pyrochlore yttrium digermanate; G0W0@r2SCAN, before the exciton; calculated G0W0 band gap without excitonic effects: 5.83 eV